r²SCAN gives monoclinic ordered TaReS3Te0.5Se0.5 (Cm, No. 8) a first-shell ⟨d⟩ at the Re site of 2.498 Å.